Computed values

We ran r2SCAN + SOC on free holes in hexagonal Ga2P3O9F3 (No. 176) (remark: The holes are so heavy that they may hop rather than move in bands, which the calculation assumes) and found that its peak thermoelectric power factor per relaxation time at 300 K is 3.9 ×10¹⁰ W/(m K² s), its peak thermoelectric power factor per relaxation time at 600 K is 4.4 ×10¹⁰ W/(m K² s) and its peak thermoelectric power factor per relaxation time at 900 K is 4.7 ×10¹⁰ W/(m K² s).
When orthorhombic Cu2SiS3 (No. 36) is calculated with DFT (r2SCAN), the mean atomic volume is 17.4 Å³ per atom.
When monoclinic Y2Ag2SeS3 (No. 8) is calculated with DFT (r2SCAN), the elastic constant C46 is -1.1 GPa.
We ran r2SCAN+rVV10 on triclinic (C4H6O2N2)(C4H4O4) (No. 2) and found that its Vzz at the N nucleus is -6.87 ×10²¹ V/m², its N quadrupolar asymmetry parameter ηQ is 0.44, its modulus of the nitrogen nuclear quadrupole coupling e²Qq/h is 3.39 MHz and its highest ν_NQR(N) is 2.92 MHz.